Simulation summary

## SnGe3 (Cm)
GFN1-xTB (tight binding) results
unit cell volume: 416.5 Å³
number of formula units Z: 4

## Sn4GeSe6 (C2/m)
GAM results
volume of the unit cell (Z = 2): 703.3 Å³
volume per atom: 31.97 Å³

## Nb4CrN5 (R-3m)
PET-OMat-S (machine-learned potential) results
unit cell volume (hexagonal axes, Z = 3): 316.7 Å³

## Ta$_3$Re$_2$CoSi$_3$ (P$\bar{6}$2m)
DFT (r2SCAN) results
cell volume (Z = 3): 388.8 Å³

## Ca24Mg7AuO32 (C2/m)
PBE0 results
unit cell volume: 1642 Å³
number of atoms in the cell: 128

## dhcp Ag
WC results
cell volume (4 atoms): 67.43 Å³
volume per atom: 16.86 Å³

## CuPt-ordered Ga$_2$PAs
WC results
cell volume V (hexagonal axes): 262.0 Å³
number of formula units Z: 3

## In$_{31}$AsN$_{32}$ (Pm$\bar{3}$m)
DFT (r2SCAN) results
cell volume V: 806.4 Å³
number of formula units Z: 1

## Ag3Au3O4 (R-3m)
hybrid DFT (HSE06) results
unit cell volume (hexagonal axes): 516.9 Å³
number of atoms in the cell: 30
volume per atom: 17.23 Å³

## La$_2$CoO$_4$ (Cmce)
MACE-MPA-0 (machine-learned potential) results
cell volume V: 393.2 Å³
number of formula units Z: 4
volume per atom: 14.04 Å³

## In2AlN2As (P3m1)
DFT (PBEsol) results
conventional cell volume: 208.1 Å³
number of atoms in the cell: 12

## InAl$_2$B$_2$As$_5$ (R3m)
DFT (r2SCAN) results
cell volume V (hexagonal axes): 607.1 Å³
number of atoms in the cell: 30

## Hf$_3$ZrO$_8$ (Pmm2)
DFT (LDA) results
cell volume V: 127.2 Å³
number of formula units Z: 1

## SnGe2SiO8 (Cmmm)
MACE-MPA-0 (machine-learned potential) results
conventional cell volume: 238.7 Å³
number of atoms in the cell: 24

## Ni$_2$V$_2$O$_7$ (P$\bar{3}$1m)
r2SCAN+rVV10 results
cell volume (11 atoms): 146.8 Å³

## Au8Ag3 (C2/m)
EAM (force field) results
volume of the unit cell (Z = 2): 369.5 Å³

## RbZr$_2$SeS$_3$ (Cmcm)
r2SCAN+rVV10 results
unit cell volume (28 atoms): 782.9 Å³
volume per atom: 27.96 Å³

## V$_5$Au (Cmmm)
PET-MAD-S 1.6 (machine-learned potential) results
unit cell volume (12 atoms): 166.6 Å³

## HfTi$_4$NbC$_6$ (P3m1)
optB88-vdW results
cell volume V (12 atoms): 130.3 Å³

## Ni1 Pt1 Ru1 Si6 (P3m1)
PW91 results
unit cell volume (Z = 1): 136.0 Å³
volume per atom: 15.11 Å³

## Hf$_3$In (P6$_3$/mmc)
SevenNet-0 (machine-learned potential) results
volume of the unit cell (Z = 2): 176.0 Å³

## NdZnAsO (P4/nmm)
DFT (r2SCAN) results
cell volume V (8 atoms): 147.3 Å³

## La$_2$Hf$_2$O$_7$ pyrochlore
PET-OMAD-S (machine-learned potential) results
cell volume (88 atoms): 1246 Å³
volume per atom: 14.16 Å³

## Nb6BiSb (Fmmm)
DFT (r2SCAN) results
conventional cell volume (Z = 8): 1251 Å³